First-principles data

Compound  Symmetry  System  Theory  Remark  Heat of formation [eV atom⁻¹]  measured
Cu$_{7}$O$_{20}$Te$_{2}$S$_{2}$  P$\bar{1}$  -  DFT-r2SCAN  -  -0.8  -
Ga5Al3As8  R3m  R3m order with 25% unlike pairs  WC  doubtful: it includes the strain energy of another functional's geometry  -0.4  -
LaK$_{2}$RbBr$_{6}$  R3  -  rev-vdW-DF2  -  -2.2  -
MnTl$_{2}$F$_{5}$  P4/mmm  -  DFT-PBEsol  -  -2.1  -
Sc4RuNi2Zn  R-3m  -  WC  doubtful: it includes the strain energy of another functional's geometry  -0.5  -
PdKCsH$_{2}$  R3m  -  DFT-r2SCAN  -  -0.3  -
AgCd2AlTe4  I-42m  -  DFT (LDA)  -  -0.3  -
Co2O(PO4)  I41/amd  -  r2SCAN+U  -  -1.8  -
FeCuAg$_{2}$O$_{4}$  P2/m  -  r2SCAN+U  -  -0.8  -
RbSn2Cl5  I4/mcm  -  r2SCAN+rVV10  -  -1.5  -
CdTcF6  R-3  -  DFT-r2SCAN  -  -2.5  -
GaAl$_{2}$InSb$_{3}$As  Pm  -  SevenNet-l3i5 (machine-learned potential)  -  -0.2  -
In$_{4}$RhIr$_{3}$  Im$\bar{3}$m  -  TM  -  -0.2  -
NiMg$_{5}$Nd  Cmcm  -  DFT-r2SCAN  -  -0.1  -
Sr6PdAu3  P21/m  -  DFT-r2SCAN  -  -0.6  -
AlFe$_{8}$  I4/mmm  -  DFT-r2SCAN  -  -0.1  -
Pb$_{2}$OClF  Cmme  -  DFT-r2SCAN  -  -1.8  -
Hg2Be4S3Se3  P3m1  -  DFT-PBEsol  -  -0.6  -
In3Se4  P-43m  -  r2SCAN+rVV10  -  -0.6  -
FeVNb  Pmmn  2/2 SL  DFT-PBEsol  -  -0.1  -
RuCoSr$_{6}$Si  P$\bar{1}$  -  DFT-r2SCAN  -  0.0  -
Ta$_{3}$Zr$_{3}$Al$_{4}$N$_{12}$  R$\bar{3}$m  -  DFT-r2SCAN  -  -1.4  -
SnNiMg$_{2}$  P6$_{3}$/mmc  -  DFT-r2SCAN  -  -0.2  -
Sn$_{2}$TiZrZn$_{2}$O$_{10}$  Cm  -  DFT-r2SCAN  -  -2.3  -
InIrY$_{4}$  F$\bar{4}$3m  -  DFT-HSE06  -  -0.7  -
Ba$_{8}$PN$_{3}$Br$_{4}$  R$\bar{3}$m  -  r2SCAN+rVV10  -  -1.5  -
KCuZrTe3  Cmcm  -  DFT-r2SCAN  -  -1.0  -
Zn$_{4}$RhSc  F$\bar{4}$3m  -  PET-OMAD-S (machine-learned potential)  -  -0.5  -
In$_{2}$Ga$_{2}$BaO$_{7}$  R32  -  PBEsol+D3(BJ)  doubtful: it includes the strain energy of another functional's geometry  -1.6  -
Al$_{2}$Pt$_{2}$Ti  Pmmn  -  DFT-r2SCAN  -  -1.0  -
monoclinic B$_{2}$S$_{3}$  -  -  vdW-DF3-opt2  -  -0.4  formation enthalpy = -252.3 kJ/mol (monoclinic, 298 K)
ScAgS$_{2}$  Fd$\bar{3}$m  -  r2SCAN+rVV10  -  -1.4  -